## LaAu4Zn2 [I4/mmm]
r2SCAN meta-GGA results
ε′(633 nm): -7.3
imaginary permittivity ε″ at 633 nm: 21

## Mg3Au2Ga2 [Cmmm]
r2SCAN meta-GGA results
ε′(633 nm): -21
imaginary permittivity ε″ at 633 nm: 15

## ZnCoSrP [P4/nmm]
r2SCAN+rVV10 results
ε′(633 nm): -7.5
imaginary permittivity ε″ at 633 nm: 9.2

## Al5IrSc [P4/mmm]
r2SCAN meta-GGA results
ε′(633 nm): 2.3
imaginary permittivity ε″ at 633 nm: 21

## Zn6Ir [Cmmm]
r2SCAN meta-GGA results
ε′(633 nm): 0.68
imaginary permittivity ε″ at 633 nm: 12

## γ-ZrH [P42/mmc]
r2SCAN meta-GGA results
ε′(633 nm): 3.3
imaginary permittivity ε″ at 633 nm: 15

## TiWCr2 [Fm-3m]
r2SCAN meta-GGA results
ε′(633 nm): 19
imaginary permittivity ε″ at 633 nm: 27

## Ru5CrNb6 [Cmmm]
r2SCAN meta-GGA results
ε′(633 nm): 9.5
imaginary permittivity ε″ at 633 nm: 32

## B2 ZrPd [Pm-3m]
r2SCAN meta-GGA results
ε′(633 nm): -13
imaginary permittivity ε″ at 633 nm: 8.7

## BiSn2Ba [Cmcm]
r2SCAN+rVV10 results
ε′(633 nm): 2.3
imaginary permittivity ε″ at 633 nm: 22

## Al5Au7 [C2/m]
r2SCAN meta-GGA results
ε′(633 nm): -11
imaginary permittivity ε″ at 633 nm: 26

## Ag5Zn [R-3c]
r2SCAN meta-GGA results
ε′(633 nm): -22
imaginary permittivity ε″ at 633 nm: 4.8